First-principles data

r2SCAN run on ScAgIn (P-6m2, No. 187) finished: net moment = 0.13 μB/atom
r2SCAN run on Li2UPuN4 (I-4m2, No. 119) finished: net moment = 0.50 μB/atom
HISS run on SrCuO6I (P312), +1.5% uniaxial strain along [1-100], other dimensions held finished: net moment = 0.22 μB/atom
r²SCAN+U run on perovskite LuNiO3 (Pnma, No. 62) finished: net moment = 0.20 μB/atom
r²SCAN+rVV10 run on KTiW6Si14N28 (P-6, No. 174) finished: net moment = 0.00 μB/atom
HSE06 run on Ag2CuAsS4 (C2, No. 5) finished: net moment = 0.00 μB/atom
OFR2 run on Co3Ni (R-3m, No. 166), biaxially strained by -3% in the (0001) plane finished: net moment = 1.39 μB/atom
r²SCAN+U run on Tl2PbNiF6 (Pmmn, No. 59) finished: net moment = 0.00 μB/atom
PBEsol+SOC run on FeNi2ZnN (P4/mmm) finished: net moment = 0.35 μB/atom
r2SCAN run on Ti4MnIr3 (I4/mmm, No. 139) finished: net moment = 0.00 μB/atom
r2SCAN run on Li2NiSnO4 (P2/m, No. 10) finished: net moment = 0.00 μB/atom
r2SCAN run on Mn4Al7 (I4/mmm, No. 139) finished: net moment = 0.00 μB/atom
r²SCAN+rVV10 run on NbTeSe (R3m) (remark: the magnetic order is undecided) finished: net moment = 0.28 μB/atom
LDA run on Mg2TiAu3 (P4/mmm, No. 123) finished: net moment = 0.12 μB/atom
r2SCAN run on Ti6Si2B (P-62m) finished: net moment = 0.00 μB/atom
r²SCAN+rVV10 run on Cs2AgU2S6 (C2/m, No. 12) finished: net moment = 0.27 μB/atom
r²SCAN+rVV10 run on Ir2SiO7 (I41/a) finished: net moment = 0.00 μB/atom
r²SCAN+U+rVV10 run on Na2AgNiBr6 (P1, No. 1) finished: net moment = 0.00 μB/atom
rMS-RPBEl run on MoVTe4 (P-6m2, No. 187) finished: net moment = 0.17 μB/atom
r2SCAN run on AlPO4 (Fd-3m, No. 227) finished: net moment = 0.00 μB/atom
r²SCAN+U run on CuScF6 (Cm, No. 8) finished: net moment = 0.00 μB/atom
r2SCAN run on FeRuSi3 (P21/c, No. 14) finished: net moment = 0.00 μB/atom
r²SCAN+U run on Cs2RbCeF6 (P21/c, No. 14) finished: net moment = 0.10 μB/atom
r²SCAN+U run on Rb4PuO5 (I4, No. 79) finished: net moment = 0.00 μB/atom